Computed values

Crystal	Space group	System	Method	Remark	Result
CdZnSe₂	R3m	V_Zn defect	DFT-HSE06	further charges may be stable	transition level above valence band (+2/0) 0.28 eV; transition level below conduction band (+2/0) 1.44 eV; transition level above valence band (0/-1) 0.52 eV; transition level below conduction band (0/-1) 1.20 eV; transition level above valence band (-1/-2) 0.56 eV; transition level below conduction band (-1/-2) 1.17 eV
Li2VO2(PO4)	Pna21	holes	r²SCAN + SOC	The holes are so heavy that they may hop rather than move in bands, which the calculation assumes	highest power factor over relaxation time (300 K) 8.7 ×10¹⁰ W/(m K² s); highest power factor over relaxation time (600 K) 8.9 ×10¹⁰ W/(m K² s); highest power factor over relaxation time (900 K) 9.3 ×10¹⁰ W/(m K² s)
YZr₄N₄	I4/m	-	DFT-r2SCAN	-	resistivity times mean free path along worst axis 19.0 ×10⁻¹⁶ Ω m²
HgAlSeBr	P3m1	-	r²SCAN+rVV10	-	energy above hull 73 meV/atom; cohesive energy 2.94 eV/atom; density 5.53 g/cm³; formation energy with spin-orbit coupling -0.751 eV/atom
BaAgAuSb2	P4/nmm	-	DFT-HSE06	-	calculated band gap with spin-orbit coupling 0.00 eV
Rb₂GeOSeS	C2/m	-	r²SCAN+rVV10	-	distance to the next valence band 0.00 eV
LaNi2Ir	R3m	-	DFT-r2SCAN	-	plasma frequency 3.51 eV; rms Fermi velocity 3.64 ×10⁵ m/s; resistivity times mean free path 15.8 ×10⁻¹⁶ Ω m²; lowest plasma frequency 2.34 eV; highest plasma frequency 3.97 eV; resistivity times mean free path along best axis 12.8 ×10⁻¹⁶ Ω m²
V3O5F	Pmn21	-	r²SCAN+U	-	electron effective mass 3.50 m_e
BaV₃(BO₃)₄	P1	-	DFT-HSE06	-	calculated band gap 1.29 eV
Ag2TeI4	I4/m	+1.6% biaxial strain in the (100) plane, other dimensions held	DFT-r2SCAN	without LO-TO splitting	highest zone-center phonon 131 cm-1
Ag₂GaAlTe₄	I4̄	-	HSE06 + SOC	-	undoped Seebeck coefficient (900 K) -389 μV/K
Y₂Co₂SnSiC	Cm	-	DFT-r2SCAN	-	shear modulus 62.8 GPa; Young's modulus 158 GPa; Poisson ratio 0.26; density 6.37 g/cm³; hydrostatic bulk modulus 111 GPa; universal anisotropy index 0.55